{"compound": "Ca4Al6O12Te", "space_group": "I-43m", "method": "r²SCAN shifted to the HSE06 gap", "optical absorption edge at 10 μm⁻¹ (direct transitions only) [eV]": 5.23, "absorption coefficient at 589 nm from direct transitions [per μm]": 0.00, "η_max of an ideal 0.5 μm thick solar cell (direct transitions only) [%]": 0.0}
{"compound": "Co₂WAl₂", "space_group": "I4/mmm", "method": "PBEsol+DMFT", "maximum dynamically screened moment of a d shell in the paramagnetic state [μB]": 0.625, "instantaneous d-shell moment (maximum over sites) [μB]": 1.481, "quasiparticle mass enhancement factor m*/mb": 1.842}
{"compound": "MnTi4S8", "space_group": "C2/m", "method": "r2SCAN", "main component Vzz of the EFG tensor at Mn [×10²¹ V/m²]": -2.35, "EFG asymmetry (Mn)": 0.08, "absolute value of the nuclear quadrupole coupling constant of manganese [MHz]": 18.8, "highest Mn NQR frequency [MHz]": 5.62}
{"compound": "Cs2CuAmBr6", "space_group": "Fm-3m", "method": "r²SCAN+rVV10", "interband ε2 at 3 eV": 0.20, "interband ε2 at 5 eV": 0.70}
{"compound": "Ti₅Zn₂", "space_group": "C2/m", "method": "r2SCAN", "relative change in magnetic moment per unit volumetric strain, (dM/M)/(dV/V)": 5.17}
{"compound": "MoNiP₂", "space_group": "P6₃/mmc", "method": "r2SCAN", "resistivity temperature coefficient α at 300 K [% per K]": 0.39, "77 K resistivity [μΩ-cm]": 2.5, "8 nm wire resistivity at 300 K along the best of three axes [μΩ-cm]": 40, "300 K current-weighted mean free path of conduction electrons [nm]": 11, "Drude relaxation time at 300 K [fs]": 19, "κe (Wiedemann–Franz, 300 K) [W m-1 K-1]": 34}
{"compound": "P4/mmm MnAl(001) on R3m BaTiO3(11-20)", "method": "r²SCAN+rVV10", "remark": "this method failed a lab check: work of separation", "interface separation energy [J/m²]": 1.73}
{"compound": "W on 3C-SiC(001)", "method": "r²SCAN with HSE06 band edges", "remark": "this method failed its lab check", "Schottky barrier Φn [eV]": 0.87, "Schottky barrier Φp [eV]": 1.35, "experiment": "W on SiC: Schottky barrier for electrons 0.79 eV (n-type, CVD W), Schottky barrier for holes 1.89 eV (p-type, CVD W)"}